compound; symmetry; method; spectral width of the indefinite-permittivity range [eV]; average interband ε₂ between 800 and 2500 nm
InIrSr2; Amm2; r2SCAN meta-GGA; 0.13; 25
SnGa2Zn2; I4/mmm; r2SCAN meta-GGA; 0.00; 76
AuRh4La2Ge3; P-4m2; r2SCAN meta-GGA; 0.00; 38
VCo2Ga3; P4/mmm; r2SCAN meta-GGA; 0.00; 36
Ca5Pd2Au; I4/mcm; r2SCAN meta-GGA; 0.00; 33
Au2InSn3; Ibam; r2SCAN meta-GGA; 0.00; 62
Zn2Pt4Pd; R-3m; r2SCAN meta-GGA; 0.00; 40
La6P2NS3; C2/m; r2SCAN+rVV10; 0.00; 8.0
W2V3; C2/m; r2SCAN meta-GGA; 0.00; 32
Co3Fe2; I4/mmm; r2SCAN meta-GGA; 0.00; 20
Ca2InSi; Amm2; r2SCAN meta-GGA; 0.51; 7.0
GaMnFe2; P4/mmm; r2SCAN meta-GGA; 0.00; 49